Calculated properties

compound; symmetry; method; calculated energy band gap [eV]
Ca2PtCuN; P4/mmm; r2SCAN; 0.00